Calculated properties

* rhombohedral Cd2Hg2ZnS5 (space group R3m), (0001) biaxial strain, ε = +1.5%: GGA-PBEsol lowest optical phonon at the zone centre (negative if imaginary) 21.87 cm⁻¹
* tetragonal MoAu6Zn (space group P4/mmm): HSE06 lowest optical phonon at the zone centre (negative if imaginary) 57.06 cm⁻¹
* monoclinic InGaSSe2 (space group Cc), (010) biaxial strain, ε = -1.5%: r²SCAN lowest optical phonon at the zone centre (negative if imaginary) 50.11 cm⁻¹, mean electronic relative permittivity 6.409, long-wavelength refractive index (mean over directions) 2.532
* orthorhombic Si4GeSn3 (space group Pmm2), under an applied pressure of 2 GPa: GGA-PBEsol lowest optical phonon at the zone centre (negative if imaginary) 51.76 cm⁻¹